| compound | symmetry | case | theory | relative permittivity εr (static, AMSET input) | effective polar optical phonon energy [meV] |
|---|---|---|---|---|---|
| RhSbTe | P213 | - | phonons at Γ and the response to a field (r2SCAN) | 29.5 | 25 |
| cadmium zinc sulfide (Cd3ZnS4) | P-43m | - | phonons at Γ and the response to a field (r2SCAN+rVV10) | 8.9 | 38 |
| GeSbS | Pnna | temperature: 600, bands: hse06, carriers: electrons, doping: 19 | phonons at Γ and the response to a field (r2SCAN+rVV10) | 11.6 | 18 |
| gallium telluride (Ga2Te3) | Cc | temperature: 600, bands: hse06, carriers: holes, doping: 19 | phonons at Γ and the response to a field (r2SCAN+rVV10) | 13.2 | 18 |
| Zn2Sn2Sb3P | C2 | temperature: 600, carriers: electrons, doping: 19 | phonons at Γ and the response to a field (r2SCAN+rVV10) | 17.6 | 26 |
| copper indium aluminum selenide (Cu2InAlSe4) | I-4 | - | phonons at Γ and the response to a field (r2SCAN) | 11.0 | 28 |
| Na2Sr3P4 | P21/c | - | phonons at Γ and the response to a field (r2SCAN+rVV10) | 13.7 | 25 |
| BiSc3S6 | P21/m | - | phonons at Γ and the response to a field (r2SCAN) | 43.8 | 29 |
| Sn3TeSe2 | P21/c | temperature: 600, bands: hse06, carriers: electrons, doping: 19 | phonons at Γ and the response to a field (r2SCAN+rVV10) | 32.2 | 19 |